First-principles data

HfO2:Nb (5 nm, uncomplexed Nb) on SiO2 (3.5 nm)
functional: VASP (PBEsol, Makov-Payne)
E_bind: 0.000 eV
program/erase window: 3.02 V
log₁₀(t_ret/s): 6.90
log10 of the erase time in seconds: -3.13